{"formula": "LiAlSiO4·H2O", "sg": "#33", "xc": "DFT-r2SCAN", "specific heat at constant volume at 298 K [kJ/(kg K)]": 1.01}
{"formula": "IrMgF6", "sg": "#148", "xc": "DFT-r2SCAN", "specific heat at constant volume at 298 K [kJ/(kg K)]": 0.493}
{"formula": "TaCuAg2S4", "sg": "#31", "xc": "DFT-r2SCAN", "specific heat at constant volume at 298 K [kJ/(kg K)]": 0.311}
{"formula": "BiAgBaS3", "sg": "#11", "xc": "r2SCAN+rVV10", "specific heat at constant volume at 298 K [kJ/(kg K)]": 0.260}